{"formula": "Co6CuP4", "sg": "P-6m2", "xc": "DFT-r2SCAN", "DOS at the Fermi level [per eV per atom]": 0.22}
{"formula": "Rb2LiUBr6", "sg": "Fm-3m, #225", "xc": "r²SCAN+U", "average electron effective mass [m_0]": 2.90}
{"formula": "Sc6SbAs5", "sg": "C2/m, #12", "xc": "DFT-r2SCAN", "unscreened intraband plasma energy [eV]": 2.63, "energy of the lowest-lying plasmon [eV]": 0.62, "width of the transparency window above the plasmon [eV]": 0.00, "solar absorptance αs (opaque) [%]": 57, "T_lum (film thickness 10 nm) [%]": 30, "width of the hyperbolic frequency range [eV]": 0.00}
{"formula": "Si3Te2Se", "sg": "P-3m1, #164", "xc": "r²SCAN+rVV10", "bulk modulus B [GPa]": 60}
{"formula": "Ca2SeF2", "sg": "P-3m1, #164", "xc": "DFT-HSE06", "calculated VBM–CBM gap [eV]": 3.82}
{"formula": "R-3c Ga2O3 (0001) on Im-3m W (111)", "xc": "r²SCAN+rVV10", "remark": "this method missed its lab check", "static dielectric constant κ of the film's parent bulk crystal perpendicular to the interface": 17.9, "bulk-crystal electronic permittivity of the film material in the film's out-of-plane direction": 3.95}
{"formula": "Pm-3n Mo3Si (111)/Pbam Pb3O4 (110) stack", "xc": "r²SCAN+rVV10 with HSE06 band edges", "remark": "this method failed a lab check: a barrier's change between two metals on one substrate", "n-SBH [eV]": 0.356, "p-SBH [eV]": 1.39}
{"formula": "InAlTe3", "sg": "Cc, #9", "xc": "r²SCAN+rVV10 and r²SCAN", "largest longitudinal piezoelectric stress constant [C m⁻²]": 0.21, "maximum longitudinal piezoelectric coefficient d33* [pC/N]": 4.8, "largest piezoelectric shear constant d [pC/N]": 9.3, "magnitude of the hydrostatic piezoelectric strain constant [pC/N]": 2.7, "effective g33 along the optimum direction [mV m/N]": 50.6, "largest electromechanical coupling k_t² [%]": 0.9}
{"formula": "BaAu6Ga", "sg": "R-3m, #166", "xc": "DFT-r2SCAN", "⟨V_Bader⟩(Ba) [Å3]": 25.6, "⟨V_Bader⟩(Au) [Å3]": 23.7, "⟨V_Bader⟩(Ga) [Å3]": 13.0}
{"formula": "Al5As3S3", "sg": "Pmm2, #25", "case": "As_S, 2h site at (0.5, 0.34, 0.27)", "xc": "r²SCAN with HSE06 band edges", "zero-phonon energy for electron capture at a centre of charge 0 [eV]": 1.45, "Franck–Condon shift for electron capture at charge 0 [eV]": 0.52, "mean phonon energy ħω for electron capture at q = 0 [meV]": 30, "Huang–Rhys factor (lower bound) for electron capture in the 0 charge state": 17.3, "classical barrier for nonradiative electron capture in the 0 charge state [eV]": 0.41, "luminescence band maximum for radiative capture of an electron by the defect with charge 0 [eV]": 0.93}
{"formula": "Sc4SnC2S", "sg": "P-6m2, #187", "xc": "DFT-r2SCAN", "imaginary part of the interband dielectric function at 3 eV": 8.7, "imaginary part of the interband dielectric function at 5 eV": 8.4}
{"formula": "C6H7NO2", "sg": "P-1", "xc": "r²SCAN+rVV10", "E(VB) − E(VB−1) [eV]": 0.19}
{"formula": "Cu2MgSe2", "sg": "Pnnm, #58", "xc": "r²SCAN shifted to the HSE06 gap", "refractive index na at 589 nm": 3.01, "refractive index nb at 589 nm": 3.01, "real part of the refractive index for E ∥ c at 589 nm": 3.04}
{"formula": "Ba2ZnGaN", "sg": "P21/m, #11", "xc": "r²SCAN+rVV10", "formation energy from the elements [eV atom⁻¹]": -0.48}
{"formula": "P63/mmc Li3P (0001) on P63/mmc Na3P (0001)", "xc": "r²SCAN+rVV10", "W_sep [J/m^2]": 0.729, "shortest film–substrate distance [Å]": 2.51, "dipole-induced potential shift at the interface [eV]": 0.539}
{"formula": "ordered Cd0.6Zn0.4Te0.2Se0.8", "sg": "Imm2, #44", "xc": "r²SCAN+rVV10", "ρ_calc [g/cm3]": 5.64, "energy above the convex hull of competing phases [meV per atom]": 29, "cohesive energy per atom [eV atom⁻¹]": 2.76}